formula	space group	theory	result
SnTi₄SbN₂	P6̄m2	r²SCAN	energy above hull 67 meV/atom; cohesive energy 5.42 eV/atom; states at Fermi level 0.63 per eV per atom; unenhanced Sommerfeld coefficient 11.92 mJ/(mol K²); density 6.57 g/cm³; formation energy with spin-orbit coupling -1.151 eV/atom
Cu₄Y₃P₄O₂	I4/mmm	r²SCAN	energy above hull 18 meV/atom; cohesive energy 5.15 eV/atom; states at Fermi level 0.17 per eV per atom; unenhanced Sommerfeld coefficient 5.1 mJ/(mol K²); density 5.68 g/cm³
La-Y-Co compound La₇YCo₃	P3m1	r²SCAN	energy above hull 110 meV/atom; cohesive energy 4.12 eV/atom; states at Fermi level 1.15 per eV per atom; unenhanced Sommerfeld coefficient 29.8 mJ/(mol K²); density 5.88 g/cm³
Sc2SnO2	I4/mmm	r²SCAN	energy above hull 82 meV/atom; cohesive energy 6.08 eV/atom; states at Fermi level 0.17 per eV per atom; unenhanced Sommerfeld coefficient 2.05 mJ/(mol K²); density 4.68 g/cm³; formation energy with spin-orbit coupling -2.677 eV/atom